1. a-Si₂₆.₁Ca₉.₄Zr₅.₃O₃₃.₂N₂₆: r2SCAN+rVV10 (remark: a learned potential made the glass; this method failed its lab check; its conductivities tend to be low) Allen–Feldman κ at 600 K 1.08 W/m-K
2. orthorhombic As1 Ga2 In8 P1 Sb8 (space group No. 21): MACE-MPA-0 (machine-learned potential) Debye temperature from elastic constants 198.8 K
3. monoclinic Br2 Cl4 Na2 Pu1 (space group No. 12): r2SCAN+U E_above_hull 36 meV/atom, D_calc 3.59 g/cc
4. monoclinic Cr1 S6 Sb2 (space group No. 12), at 300 K: r2SCAN+rVV10 median heat-carrier speed in the most thermally conductive direction 2.2 km s⁻¹, median lifetime of the phonons responsible for heat conduction along the easiest heat-flow direction 11 ps
5. monoclinic cesium yttrium plutonium selenide (Cs₃Y₂PuSe₆) (space group No. 12): r2SCAN+rVV10 calculated E_g 1.0 eV
6. monoclinic C₆H₉Cl₃O₃ (space group No. 4): r2SCAN+rVV10 E_above_hull 253 meV/atom, E_coh 4.24 eV per atom, D_calc 1.63 g/cc
7. CaPo (space group Fm-3m): r2SCAN meta-GGA r2SCAN-BTE phonon thermal conductivity at 300 K, maximised over all directions 8.05 W/m-K, increase in κ_L from natural abundance to isotopically pure at 300 K in r2SCAN 0.21 %
8. monoclinic barium yttrium sulfide (Ba₂YS₃) (space group No. 12), (010) surface plane, 18.9 Å film: r2SCAN meta-GGA electronic density of states near the Fermi level (within about 0.2 eV) 0.323 states/eV per atom
9. V2Cr2Al (space group R-3m): r2SCAN meta-GGA electronic density of states at the Fermi level N(E_F) 1.00 per eV per atom
10. PtAu2In2Bi2 (space group C2/m): r2SCAN+rVV10 mean atomic volume 24 Å^3/atom
11. trigonal rubidium lead zinc fluoride (Rb₃PbZn₂F₉) (space group No. 164): r2SCAN shifted to the HSE06 gap energy at which direct absorption first reaches 1 per micrometre 6.11 eV, calculated E_onset − E_g 0.60 eV, energy at which direct absorption first reaches 10 per micrometre 6.12 eV, direct absorption coefficient at 589 nm 0.00 per μm, ideal solar cell efficiency η (thickness L = 0.5 μm, direct absorption) 0.0 %
12. InNbO4 (space group P2/c): r2SCAN meta-GGA B_0 182 GPa [experimental value: bulk modulus 179 GPa (wolframite)]
13. monoclinic silver vanadium sulfide (AgV₂S₄) (space group No. 12): r2SCAN meta-GGA elastic tensor component C11 80.8 GPa, elastic tensor component C12 42.2 GPa, elastic tensor component C13 44.8 GPa, elastic tensor component C22 137 GPa, elastic tensor component C23 49.2 GPa, elastic tensor component C33 120 GPa
14. Ba3Zr2S6 (space group R-3c): r2SCAN+rVV10 N_5d(E_F) of Ba in states/(eV·Ba atom) 0.26, N_4d(E_F) of Zr in states/(eV·Zr atom) 0.68, N_3p(E_F) of S in states/(eV·S atom) 0.039
15. monoclinic intermetallic Mg₇In₃ (space group No. 12): r2SCAN meta-GGA Im ε_inter at ħω = 0.5 eV 123, Im ε_inter at ħω = 0.75 eV 77, Im ε_inter at ħω = 1 eV 57, Im ε_inter at ħω = 1.25 eV 49, Im ε_inter at ħω = 1.5 eV 44, Im ε_inter at ħω = 2 eV 17
16. tetragonal magnesium zinc oxide (MgZn₂O₃) (space group No. 119), at 6 GPa: r2SCAN meta-GGA lattice parameter along the a axis 3.199 angstrom, lattice parameter c 13.36 angstrom, D_calc 4.936 g/cc, average nearest-neighbour interatomic distance 1.944 angstrom, shortest center-to-vertex distance in the Zn coordination polyhedron 1.954 angstrom, longest Zn bond length in the first coordination shell 1.956 angstrom
17. rhombohedral Ag3 Nb1 S3 Se1 (space group No. 160): DFT (PBEsol) calculated smallest direct gap 1.923 eV
18. monoclinic hafnium trisulfide (space group No. 11): r2SCAN+rVV10 √⟨u_a²⟩ of Hf at 298 K 0.082 angstrom, square root of the b-axis mean-square displacement of Hf at 298 K 0.064 angstrom, √⟨u_c²⟩ of Hf at 298 K 0.083 angstrom, √⟨u_a²⟩ of S at 298 K 0.091 angstrom, square root of the b-axis mean-square displacement of S at 298 K 0.093 angstrom, √⟨u_c²⟩ of S at 298 K 0.098 angstrom
19. cubic aluminum vanadate (space group No. 216), -2% biaxial strain in the (001) plane: HSE06 hybrid DFT calculated E_g 5.1 eV
20. Pt2AlCrO8 (space group Immm): r2SCAN meta-GGA worst-axis ρ_0λ 38.6 ×10⁻¹⁶ Ω m², current spin polarisation P 51 %
21. tetragonal I2 La1 O2 Pu1 (space group No. 99): r2SCAN+rVV10 mean atomic volume 26 Å^3/atom
22. orthorhombic Be2 N3 P1 (space group No. 36), hole-type charge carriers: r2SCAN+SOC (S²σ/τ)_max at T = 300 K 9.1 ×10¹⁰ W/(m K² s), (S²σ/τ)_max at T = 600 K 35 ×10¹⁰ W/(m K² s), (S²σ/τ)_max at T = 900 K 58 ×10¹⁰ W/(m K² s)
23. hexagonal ZnS(0001)A [4H polytype]/ThSe₂(001) heterojunction: r2SCAN+rVV10 with HSE06 band edges VBO (film relative to the substrate) -1.76 eV, CBO (film relative to the substrate) 0.63 eV
24. rhombohedral Ba1 F6 Se1 (space group No. 166): r2SCAN meta-GGA calculated min. direct gap 4.33 eV
25. Cu2SiTe3 (space group Pnnm), temperature: 900, bands: hse06, carriers: holes, doping: 19: phonons at Γ and the response to a field (r2SCAN) total (electronic + ionic) dielectric constant passed to AMSET 13.2, effective polar optical phonon energy 26 meV
26. orthorhombic beryllium tin nitride (BeSnN₂) (space group No. 33): r2SCAN meta-GGA valence-band separation E_v1 − E_v2 0.04 eV
27. monoclinic C₄H₉N (space group No. 14), +4.5% shear strain between [100] and [010]: rev-vdW-DF2 (remark: doubtful: the cell may not be fully relaxed) electron effective mass 2.21 m_0
28. monoclinic iron palladium bromide (Fe₂PdBr₈) (space group No. 12): r2SCAN+U+rVV10 E_above_hull 67 meV/atom, D_calc 4.22 g/cc
29. tetragonal In2 Li2 Mg2 Ni1 Pt1 (space group No. 115): r2SCAN meta-GGA mean atomic volume 16 Å^3/atom
30. trigonal Hf4 S7 Se3 Sn1 (space group No. 156), neutral missing Se atom (site 2 of 3), 45-atom cell, from the pure elements: MACE-MPA-0+D3(BJ) (machine-learned potential) formation enthalpy 3.0 eV
31. LaNi2Cu2 (space group I4/mmm): r2SCAN meta-GGA magnitude of e²qQ/h at the Ni site 13.6 MHz, highest nuclear quadrupole resonance frequency of nickel 6.80 MHz, electric field gradient V_zz at Cu 0.81 ×10²¹ V/m², η_Q(Cu) 0.00, magnitude of e²qQ/h at the Cu site 4.29 MHz, highest nuclear quadrupole resonance frequency of copper 2.15 MHz
32. tetragonal intermetallic LaPd₂Al₂ (space group No. 139): r2SCAN meta-GGA average La Bader charge 1.57 e, average Pd Bader charge -1.80 e, average Al Bader charge 1.02 e